Calculated properties

Compound & Space group & Method & Result \\
\hline
monoclinic SrCePuN$_3$ & #11 & r²SCAN & E$_{hull}$ 83 meV atom⁻¹; cohesive energy (E$_{coh}$) 5.27 eV/atom; ρ 8.42 g cm⁻³; formation energy per atom including spin-orbit coupling -1.394 eV/atom \\
tetragonal K$_2$PuO$_4$ & #139 & r2SCAN+U & E$_{hull}$ 0.0 meV atom⁻¹; ρ 5.27 g cm⁻³ \\